{"formula": "Cs2CdO2", "sg": "I4/mmm", "xc": "GGA-PBEsol", "conventional cell volume [Å³]": 273.4, "number of atoms in the cell": 10, "volume per atom [Å³]": 27.34}
{"formula": "YCo2B2", "sg": "I4/mmm, tetragonal", "xc": "PET-OMat-S (machine-learned potential)", "conventional cell volume (Z = 2) [Å³]": 118.6}
{"formula": "U2BN2", "sg": "Cmcm, orthorhombic", "xc": "r²SCAN", "cell volume (Z = 4) [Å³]": 261.4, "volume per atom [Å³]": 13.07}
{"formula": "Ca3In2O6", "sg": "C2", "xc": "r²SCAN", "unit cell volume [Å³]": 308.4, "number of formula units Z": 2}